DFT results

crystal  space group  case  method  remark  computed electronic band gap [eV]  expt.
C12H18N4O2  C2/c  -  r²SCAN+rVV10  -  3.73  -
Pr12Ni6Ge  Im-3  -  r2SCAN  4f levels left out  0.00  -
PtIn2SnO6  R3  -  HSE06  -  0.00  -
Ba2SrS3  P-3m1  -  PBEsol  -  2.02  -
Tl2SrMgF6  C2/m  -  HSE06  -  5.44  -
Bi(IO3)3  P21/c  -  HSE06  -  4.25  -
indium gallium zinc oxide (ZnInGaO4)  Cmcm  -  HSE06  -  2.74  ZnInGaO4 (phase not stated): band gap = 3.4 eV
BaCa3Rh6Cu2  R3m  uniaxially strained by -2.4% along [0001]  HSE06  -  0.00  -
ScHfV2P2  I4mm  -  HSE06  -  0.00  -
BaCu4Se4  I4/m  -  r2SCAN  -  0.00  -
K2ThF6  P-62m  -  HSE06  -  8.99  -
BiSb3S3Te3  Imm2  at p = 4 GPa  r2SCAN  -  0.00  -
hexagonal GST-147  P-3m1  -  HSE06  -  0.55  GeSb4Te7 (amorphous): optical gap = 0.5 eV (film, optical transmission)
AuZn2Al  I-4m2  same cell size and shape as CuZn2Al  HSE06  -  0.00  -
La10OSe14  I41/acd  -  BEEF-vdW  -  1.62  -
NaScAs2O7  C2  -1% biaxial strain parallel to (001)  HSE06  -  5.86  -
Au3In2GaO6  C2/m  -  PBEsol  -  0.00  -
BaEuMgBi2  Cmc21  -  HSE06  -  0.29  -
Mg2Ga7Al2  P-1  -  r2SCAN  -  0.00  -
HfSeS4  P-1  -  vdW-DF3-opt2  -  0.79  -
LiLuTe2  R-3m  -  HISS+SOC  -  1.61  -
MgZnTe2  I-42d  -0.5% biaxial strain in the (110) plane  HSE06  -  2.71  -
RbCeIn2I6  R3  -  HSE06  -  2.97  -
Si4GeSn3  P3m1  -  r²SCAN+D3(BJ)  -  0.00  -